DFT results

When monoclinic AsBi3Te6 (001) (Pm, No. 6) is calculated with r2SCAN+rVV10, the E_surf is 0.16 J/m². We ran r2SCAN+rVV10 on orthorhombic Bi2HgSn (010) (Pmmn, No. 59) and found that its E_surf is 0.50 J/m². When triclinic GeHf2Rh7Sb5Ta4Te (001) (P1, No. 1) is calculated with r²SCAN (remark: may be polar), the E_surf is 1.56 J/m². We ran MS0 on rhombohedral Al2CaPt (11-20) (R3m, No. 160) (10.8 Å film) (remark: doubtful: it includes the strain energy of another functional's geometry) and found that its E_surf is 1.23 J/m². When orthorhombic HgI3Li (010) (Cmc2_1, No. 36) is calculated with r2SCAN+rVV10, the E_surf is 0.10 J/m². When tetragonal K4ORb2 (101) (I4/mmm, No. 139) is calculated with r²SCAN, the E_surf is 0.12 J/m². We ran r²SCAN on the (110) surface of lithiowodginite (LiO8Ta3) and found that its E_surf is 1.01 J/m². When dolomite-type B2BaO6Sn (10-17) is calculated with r²SCAN, the E_surf is 0.85 J/m². We ran MACE-MPA-0 (machine-learned potential) on monoclinic O3SeSr (001) (P2_1/m, No. 11) (18.7 Å film) and found that its E_surf is 0.26 J/m². When the (101) surface of CaCu8As4 (I4/m) (3.6 Å film) is calculated with r2SCAN+rVV10 (remark: doubtful: it includes the strain energy of another functional's geometry), the E_surf is 1.11 J/m². When antiperovskite CuMn3N (111) (Pm-3m, No. 221) is calculated with r²SCAN, the E_surf is 1.93 J/m². We ran r2SCAN+rVV10 on monoclinic F8O5Sc6 (100) (Cm, No. 8) and found that its E_surf is 0.38 J/m². We ran r²SCAN on triclinic MgO8Sb4 (001) (P-1, No. 2) (remark: perhaps lowered by a distortion) and found that its E_surf is 0.12 J/m². We ran PET-MAD-S 1.6 (machine-learned potential) on the (010) surface of CsRbAuP (Ama2) (11.4 Å film) and found that its E_surf is 0.45 J/m². We ran rev-vdW-DF2 on monoclinic Hf2Mo3Si4 (010) (P2_1/c, No. 14) (13.4 Å film) (remark: doubtful: it includes the strain energy of another functional's geometry) and found that its E_surf is 2.54 J/m². We ran LDA on the (0001) surface of Zr5Sn3 (P63/mcm) and found that its E_surf is 1.77 J/m². When trigonal Al2N10Si2Ti5 (0001) (P-3m1, No. 164) is calculated with r²SCAN, the E_surf is 0.06 J/m². We ran r²SCAN on orthorhombic Al2AuRh (100) (Cmme, No. 67) and found that its E_surf is 1.59 J/m². When rhombohedral O3TcV (0001) (R3c, No. 161) is calculated with r²SCAN, the E_surf is 2.01 J/m². When the (100) surface of B20 MnSi (P213) is calculated with r²SCAN, the E_surf is 1.86 J/m². We ran r²SCAN on tetragonal AgAlCd2S4 (110) (I-42m, No. 121) and found that its E_surf is 0.53 J/m². We ran r²SCAN on monoclinic AgO2Pt (100) (P2/m, No. 10) (remark: may be polar) and found that its E_surf is 0.95 J/m². We ran r²SCAN on tetragonal Cu3GaSe4 (111) (I-42m, No. 121) and found that its E_surf is 0.53 J/m². We ran r²SCAN on the (021) surface of Ac2O3 (Cmcm) and found that its E_surf is 0.69 J/m². When the (110) surface of Gd7Rh17 (P-43m) is calculated with r²SCAN, the E_surf is 1.89 J/m². We ran r²SCAN on trigonal Co3Fe2Si (10-12) (P-3m1, No. 164) and found that its E_surf is 2.41 J/m². We ran LDA+U on monoclinic Mn3NaO6 (010) (C2/m, No. 12) (12.6 Å film) (remark: doubtful: it includes the strain energy of another functional's geometry) and found that its E_surf is 0.96 J/m². We ran r2SCAN+rVV10 on monoclinic HgRbSbSe3 (001) (P2_1/c, No. 14) (outermost layer Hg, subsurface Se) and found that its E_surf is 0.39 J/m². When hexagonal B6Hf2Y (10-13) (P6/mmm, No. 191) is calculated with r²SCAN, the E_surf is 2.69 J/m². We ran r2SCAN+rVV10 on monoclinic Bi4Pb5 (010) (P2_1/m, No. 11) and found that its E_surf is 0.40 J/m². When monoclinic Ge3NaSbTe5 (201) (Cm, No. 8) is calculated with r2SCAN+rVV10, the E_surf is 0.36 J/m². When hexagonal AlCu3Nb2 (10-10) (P6_3/mmc, No. 194) (4.3 Å film) is calculated with HSE12s (remark: doubtful: it includes the strain energy of another functional's geometry), the E_surf is 1.94 J/m².